Calculated properties

formula	symmetry	functional	result
Li10Lu10O19	P21/m	r2SCAN	volume of the conventional unit cell (Z = 2) 939.1 Å³
Co7Cu	Fm-3m	SevenNet-0 (machine-learned potential)	volume of the conventional unit cell (Z = 4) 355.7 Å³
Ca2SnO4	Pbam	HISS	volume of the conventional unit cell 179.7 Å³; number of atoms in the cell 14
MgCdZnTe3	P3m1	PBE	volume of the conventional unit cell (6 atoms) 200.2 Å³
K5Ni2Sn7As6	P3m1	r2SCAN	volume of the conventional unit cell (20 atoms) 558.8 Å³
PtAgF6	C2/m	r2SCAN	volume of the conventional unit cell (16 atoms) 235.2 Å³; volume per atom 14.70 Å³
As2Te	P-3m1	r²SCAN+rVV10	volume of the conventional unit cell (Z = 3) 224.5 Å³
FrCoAlF6	Imma	r²SCAN+U	volume of the conventional unit cell (36 atoms) 531.0 Å³; volume per atom 14.75 Å³
MgCdZn2Se4	I-42m	r²SCAN+rVV10	volume of the conventional unit cell 395.4 Å³; number of formula units Z 2
CaAcIn	P63/mmc	PBEsol	volume of the conventional unit cell 200.5 Å³; number of formula units Z 2
RhCo	Cmmm	PET-OMat-S (machine-learned potential)	volume of the conventional unit cell (4 atoms) 52.58 Å³
InSCl	Pmmn	r²SCAN+rVV10	volume of the conventional unit cell (Z = 2) 143.0 Å³; volume per atom 23.84 Å³